Computed values

crystal; space group; case; functional; median free path of the heat carriers [nm]; median heat-carrier speed [km/s]; median phonon lifetime (heat-carrying modes) [ps]
alpha-Na₂S₂; -; T = 300 K; r2SCAN; 8.2; 2.8; 2.9
Ca3SiO5; P63mc; at 600 K; r2SCAN; 5.9; 3.7; 1.5
Ni₂SrTeO₆; No. 146; T = 300 K; r2SCAN+U; 47; 3.2; 12
BeCN₂; No. 119; T = 600 K; r2SCAN; 12; 5.9; 2.2
VO; No. 59; T = 300 K; r2SCAN+U; 75; 3.6; 16
Cd₄HgSe₅; No. 160; T = 300 K; r2SCAN+rVV10; 15; 1.5; 9.1
Sr3Ga2Sb4; C2/c; at 600 K; r2SCAN+rVV10; 11; 1.8; 5.8
Co2GeO4; R-3m; at 600 K; r2SCAN+U; 41; 3.6; 9.3
Mg₂CuO₃; No. 12; T = 300 K; r2SCAN; 69; 4.5; 13
AlGaCu₂S₄; No. 121; T = 600 K; r2SCAN; 78; 2.9; 26
SnGe₇Te₈; No. 160; T = 300 K; r2SCAN+rVV10; 16; 1.6; 9.1
SnPdF₆; No. 163; T = 300 K; r2SCAN; 22; 2.0; 11